Computed values

Crystal; Symmetry; Theory; Calculated E_g [eV]
Ga5Al3Sb8; R3m; TASK; 1.01
C16H16CuO4; P-1; r2SCAN+rVV10; 1.63
Hf2NbSe6; R-3; HSE06+D3(BJ); 0.00
LaCuSn; F-43m; r2SCAN; 0.00